Simulation summary

CaLa2Rh9 [No. 166] by r2SCAN meta-GGA → ρλ figure of merit along the worst transport axis 16.6 ×10⁻¹⁶ Ω m²
(10-110) TlSmSe2 surface [No. 166], outermost layer Se, subsurface TlSm by r²SCAN+rVV10 → outward relaxation of surface Se atoms relative to the slab center -0.08 Å
ScTi2Ga4 [No. 139] by r2SCAN meta-GGA → scandium electric field gradient (Vzz) 3.97 ×10²¹ V/m², Sc quadrupolar asymmetry parameter ηQ 0.00, abs(CQ) for Sc 21.1 MHz, highest NQR transition frequency for Sc 4.52 MHz, titanium electric field gradient (Vzz) -2.61 ×10²¹ V/m², Ti quadrupolar asymmetry parameter ηQ 0.00
LaNiZnSn2 [No. 129] by PBEsol + SOC → electron-phonon coupling parameter λep 0.30, share of the total EPC constant due to the three lowest-frequency phonon branches 25 %, superconducting critical temperature Tc 0.00 K, superconducting critical temperature Tc (anisotropic calculation) 0.00 K, γ (with electron-phonon mass enhancement) 5.8 mJ/(K² mol of formula units), N(EF) for both spins 0.38 per eV per atom
CrFe4Rh5 [No. 123] by r2SCAN meta-GGA → chromium electric field gradient (Vzz) -1.43 ×10²¹ V/m², Cr quadrupolar asymmetry parameter ηQ 0.00, abs(CQ) for Cr 5.19 MHz, highest NQR transition frequency for Cr 2.59 MHz
Mg2NiPd [No. 225] by GGA-PBEsol → volume per atom 14.6 Å³ per atom
Rb2NaGdH6 [No. 225] by r²SCAN+U, at the ground state's structure → estimated depth of the Ce³⁺ 5d level below the conduction band edge 0.50 eV
K2YHfS4 [No. 10] by r2SCAN meta-GGA → orbital-resolved DOS at EF for Y 4d (eV⁻¹ per Y atom) 0.56, orbital-resolved DOS at EF for Hf 5d (eV⁻¹ per Hf atom) 1.28, orbital-resolved DOS at EF for S 3p (eV⁻¹ per S atom) 0.075
In3Ga3N2P2As2 [P1] by GGA-PBEsol → Vickers hardness (empirical model) 6.085 GPa, isotropic aggregate VP 4.964 km s⁻¹, speed of sound (shear waves, polycrystal) 2.692 km s⁻¹, elastic-constant Debye temperature TD 330.9 K
C12H30N2O14 [No. 2] by r²SCAN+rVV10 → elastic constant C11 18.6 GPa, elastic constant C12 8.3 GPa, elastic constant C13 7.8 GPa, elastic constant C22 16.9 GPa, elastic constant C23 9.0 GPa, elastic constant C33 28.0 GPa
Ru(0001)/BeO(11-20) stack, coincidence cell 4 by r²SCAN+rVV10 → shortest distance across the interface 2.23 Å, interface dipole barrier 0.973 eV
Y3Se4 [C2/m] by r²SCAN+rVV10 → avg. Bader charge (Y) 1.86 e, avg. Bader charge (Se) -1.39 e
Y3O4Br [No. 63], Se substituting for Br by r²SCAN with HSE06 band edges → ZPL of the conduction-band-to-defect transition (initial charge state 0) 3.80 eV, relaxation energy for electron capture in charge state 0 0.67 eV, average phonon energy ⟨ħω⟩ for electron trapping at a defect of charge 0 51 meV, lower limit on the Huang–Rhys factor for electron capture by a center of charge 0 13.3, classical NMP barrier (e⁻ capture, initial charge state 0) 3.62 eV, free-to-bound emission peak (radiative electron capture, initial q = 0) 3.12 eV
Sr5Ta4O15 [P-3m1] by r2SCAN meta-GGA (remark: has imaginary modes) → phonon ω_min (imaginary modes negative) -135 cm⁻¹, max. phonon frequency 901 cm⁻¹
(11-20) delafossite copper(I) gallium oxide surface [No. 166], outermost layer CuGaO2, subsurface CuGaO2, from the bulk band edges by HSE06 hybrid DFT → conduction band minimum below the vacuum level 2.97 eV
Cs2Na2CeS4 [No. 12] by r²SCAN+rVV10 → formation energy -1.61 eV atom⁻¹
kesterite copper zinc tin selenide by r2SCAN meta-GGA (remark: doubtful: the gap is so narrow that the bands may be crossed or inverted) → calculated bandgap 0.08 eV [expt.: band gap = 1.05 eV (kesterite, 300 K, direct)]
ZrZn2Ga [P4/mmm] by r2SCAN meta-GGA → lowest principal value of ρe-ph at 300 K from r2SCAN with any correction for spin-orbit interaction 12.20 micro-ohm cm
Mg3GeSb4(BF4)4F18 [P1] by r²SCAN+rVV10 → formation energy -2.98 eV atom⁻¹
CePtBi [F-43m] by r²SCAN+rVV10 (remark: without LO-TO splitting) → highest optical phonon frequency at Γ 138 cm⁻¹
tungsten(VI) oxytetrafluoride [No. 79], H interstitial defect by DD-RSH-CAM (remark: further charges may be stable) → (1+/0) thermodynamic transition level above the valence band edge 6.19 eV, donor ionization energy (1+/0) 2.85 eV
LaCoRh2Ga4 [No. 166] by r2SCAN meta-GGA → Rh 4d electron count per atom (filled states) 8.4, band center ε_4d − EF of occupied Rh states -2.68 eV, Ga 4s electron count per atom (filled states) 1.1, band center ε_4s − EF of occupied Ga states -6.98 eV, Ga 4p electron count per atom (filled states) 2.1, band center ε_4p − EF of occupied Ga states -3.50 eV
La2CoAgN [P4/mmm] by r2SCAN meta-GGA → La 5d electron count per atom (filled states) 2.1, band center ε_5d − EF of occupied La states -2.23 eV, La 4f electron count per atom (filled states) 0.2, band center ε_4f − EF of occupied La states -2.02 eV, Co 3d electron count per atom (filled states) 7.6, band center ε_3d − EF of occupied Co states -2.30 eV
LaMg2Ga2 [I4/mmm] by r2SCAN meta-GGA → plasma frequency ωp 3.74 eV, rms Fermi velocity ⟨v_F²⟩^(1/2) 6.20 ×10⁵ m/s, resistivity–mean free path product (ρλ) 23.4 ×10⁻¹⁶ Ω m², lowest free-carrier plasma energy 3.15 eV, ħω_p (max) 4.01 eV, resistivity scaling figure of merit ρλ for the best axis 22.3 ×10⁻¹⁶ Ω m²